Computed values

[r2SCAN] Li3ScO3 in P-31m: magnetic moment per formula unit = 0.00 μB